DFT results

r²SCAN+U run on CrAlSbO6 [#102] finished: mean spins with what they induce (Cr) = 2 μB
r²SCAN+rVV10 run on CuHg2GaSe4 [I-42m] finished: elastic constant (C11) = 74.0 GPa, elastic constant (C12) = 51.0 GPa, elastic constant (C13) = 54.2 GPa, elastic constant (C33) = 81.3 GPa, elastic constant (C44) = 24.2 GPa, elastic constant (C66) = 29.0 GPa
strained cells' stresses (r²SCAN) run on HgZnTe2 [P-4m2] finished: longitudinal modulus, as AMSET was given it = 69 GPa
r²SCAN+rVV10 run on Sr4Bi2O [I4/mmm] finished: distance to the next valence band = 0.00 eV
r²SCAN+rVV10 run on N2O14S3 [#9] finished: mean Bader basin volume (N) = 6.1 Å³, mean Bader basin volume (S) = 4.0 Å³, mean Bader basin volume (O) = 15.6 Å³
r²SCAN+rVV10 run on amorphous Se-In (9 at.% In, balance Se) finished: density = 4.488 g/cm³, Young's modulus = 14.268 GPa, mean coordination = 2.308, mean bond length = 2.461 Å
DFT (r2SCAN) run on IrRhBaP2 [#119] finished: shear modulus = 55.9 GPa, Young's modulus = 142 GPa, Poisson ratio = 0.27, density = 8.25 g/cm³, hydrostatic bulk modulus = 98.5 GPa, universal anisotropy index = 1.2
DFT (r2SCAN) run on BaTaN3 [Cmcm] finished: density = 6.706 g/cm³, mean distance to the nearest neighbour = 1.886 Å, lattice constant a = 4.397 Å, lattice constant b = 13.50 Å, lattice constant c = 6.011 Å, mean distance from Ta to its 4 nearest neighbours = 1.927 Å
r²SCAN+rVV10 run on MgCa2Cs3Cl9 [#164] finished: mean Bader charge (Cs) = 0.88 e, mean Bader charge (Ca) = 1.59 e, mean Bader charge (Mg) = 1.75 e, mean Bader charge (Cl) = -0.84 e
r²SCAN+rVV10 run on Ca3TeSe2 [#164], at 300 K finished: lattice thermal conductivity = 7.3 W/(m K), isotopically pure lattice thermal conductivity = 7.7 W/(m K), lattice thermal conductivity in 100 nm grains = 4.6 W/(m K), lattice thermal diffusivity = 5.1 mm²/s, isochoric heat capacity = 1.43 MJ/(m³ K), heat capacity weighted anharmonic linewidth percent of frequency = 0.99
DFT (r2SCAN) run on PtLaGe [#109] finished: plasma frequency = 3.04 eV, rms Fermi velocity = 3.76 ×10⁵ m/s, resistivity times mean free path = 22.2 ×10⁻¹⁶ Ω m², lowest plasma frequency = 2.65 eV, highest plasma frequency = 3.22 eV, resistivity times mean free path along best axis = 19.9 ×10⁻¹⁶ Ω m²
r²SCAN+rVV10 run on NbSe2/ML ZrS2 contact finished: unrelaxed work of separation = 0.258 J/m², spacing = 3.31 Å, work function of the contact = 5.76 eV, change of vacuum level on adding the sheet = -0.0127 eV
DFT (r2SCAN) run on PtIr3Sr2Si4 [#115] finished: absorption of a small sphere in water (400 to 700 nm) = 23 μm²/μm³, absorption of a small sphere in water (700 to 1350 nm) = 4.7 μm²/μm³
DFT-PBEsol run on MgBa3Li [#26] finished: density = 3.25 g/cm³, energy above competing phases = 52 meV/atom, states at Fermi level = 1.36 per eV per atom
DFT (r2SCAN) run on CeB4 [#127] finished: mean Bader charge (Ce) = 1.61 e, mean Bader charge (B) = -0.40 e
r²SCAN+U run on MoVF6 [#148] finished: volume = 13.2 Å³/atom
DFT (r2SCAN) run on ZnPt6Mo [#123] finished: plasma frequency = 3.12 eV, rms Fermi velocity = 3.29 ×10⁵ m/s, resistivity times mean free path = 19.2 ×10⁻¹⁶ Ω m², lowest plasma frequency = 2.66 eV, highest plasma frequency = 3.32 eV, resistivity times mean free path along best axis = 16.9 ×10⁻¹⁶ Ω m²
PET-OMat-S (machine-learned potential) run on NiCuGe3O8 [#8], -0.75% biaxial strain in the (100) plane finished: energy relative to the unstrained cell = 1.420 meV/atom, mean in-plane stress, positive in tension = -2.861 GPa
DFT (r2SCAN) run on SnAuDy [#186] finished: reflectance (450 nm) = 56 %, reflectance (550 nm) = 56 %, reflectance (633 nm) = 56 %, reflectance (650 nm) = 55 %
DFT (r2SCAN) run on (11-22)-oriented ordered VCrGa0.5Al0.5 surface [#156] finished: surface energy = 2.25 J/m2
r²SCAN+rVV10 run on Np2MnNa3Se6 [#12] finished: hole mass (along b) = 1.8 m_e, hole mass (along a) = 1.8 m_e, hole mass (normal to the ab plane) = 21 m_e
r²SCAN with HSE06 band edges run on Ag3PS4 [#31], native Ag interstitial finished: zero phonon line (hole capture at charge -1) = 1.33 eV, relaxation energy (hole capture at charge -1) = 0.53 eV, mean phonon energy (hole capture at charge -1) = 24 meV, classical barrier to nonradiative capture (hole capture at charge -1) = 0.30 eV, emission peak if radiative (hole capture at charge -1) = 0.80 eV, emission width at 300 K (hole capture at charge -1) = 0.40 eV
DFT (r2SCAN) run on K2ZnCoH6 [P-3m1] finished: bulk modulus = 31 GPa
DFT (r2SCAN) run on PtIr2Rh [#25] finished: nearest neighbours (Rh–Ir) = 2.66 Å, nearest neighbours (Ir–Ir) = 2.69 Å, nearest neighbours (Ir–Pt) = 2.72 Å